Calculations on Mg4TiPt5 (#123) with DFT (r2SCAN) yield an Im ε_inter at ħω = 0.5 eV of 67, an Im ε_inter at ħω = 0.75 eV of 60, an Im ε_inter at ħω = 1 eV of 46, an Im ε_inter at ħω = 1.25 eV of 31, an Im ε_inter at ħω = 1.5 eV of 23 and an Im ε_inter at ħω = 2 eV of 16.